Simulation summary

PBEsol predicts that α-quartz SiO2 [P3221] (remark: doubtful: two programs disagree under PBEsol) has a mean linear thermal expansivity at room temperature of 14.04 ×10⁻⁶ K⁻¹ and a linear thermal expansion coefficient parallel to the c axis at room temperature of 11.36 ×10⁻⁶ K⁻¹. In the lab, it shows a linear thermal expansion coefficient of 14.6 10⁻⁶/K (low quartz, polycrystal, 273 to 683 K) and a linear thermal expansion coefficient of 14 10⁻⁶/K (low quartz, along c, 273 to 833 K).
r2SCAN gives Au3 Ta1 Te4 [P$\bar{4}$3m] (remark: doubtful: two programs disagree under PBEsol) a mean linear thermal expansivity at room temperature of 11.68 ×10⁻⁶ K⁻¹.
r2SCAN gives N1 O1 Sb1 [I2$_1$2$_1$2$_1$] (remark: doubtful: two programs disagree under PBEsol) a mean linear thermal expansivity at room temperature of 3.688 ×10⁻⁶ K⁻¹.